{"compound": "ScAg5", "space_group": "P-62m", "method": "DFT (r2SCAN)", "magnetic moment [μB per formula unit]": 0.00}
{"compound": "Hf3N4", "space_group": "Fd-3m, cubic", "method": "DFT (r2SCAN)", "magnetic moment [μB per formula unit]": 0.00}
{"compound": "RbKZrO3", "space_group": "C2/c, monoclinic", "method": "r2SCAN+rVV10", "magnetic moment [μB per formula unit]": 0.00}
{"compound": "LiMgH3", "space_group": "R3c", "method": "DFT (r2SCAN)", "magnetic moment [μB per formula unit]": 0.00}
{"compound": "Pu2Cl3F", "space_group": "C2/m, monoclinic", "method": "r2SCAN+rVV10", "magnetic moment [μB per formula unit]": 12.0}
{"compound": "R-phase BiFeO3", "method": "r2SCAN0", "magnetic moment [μB per formula unit]": 0.00}
{"compound": "Sr3Sb2Te2S4", "space_group": "R-3m, rhombohedral", "method": "r2SCAN+rVV10", "magnetic moment [μB per formula unit]": 0.00}
{"compound": "AcTe2S", "space_group": "Cmcm, orthorhombic", "method": "r2SCAN+rVV10", "magnetic moment [μB per formula unit]": 0.00}